At the PET-MAD-S 1.6 (machine-learned potential) level, Cd2Mg2STeSe2 [Amm2] shows a volume of the conventional unit cell of 451.1 Å³ and a number of formula units Z of 2.
According to DFT (PBEsol), LuPaTc2 [Fm-3m] has a cell volume (16 atoms) of 299.8 Å³ and a volume per atom of 18.74 Å³.